Calculated properties

Calculations on Ti3PdC2 (space group #194) with r2SCAN yield a compression modulus of 198 GPa.